| formula | symmetry | functional | remark | unscreened plasma energy in the basal plane [eV] |
|---|---|---|---|---|
| trigonal Al2CaSi2 | No. 164 | DFT (PBEsol) | doubtful | 2.622 |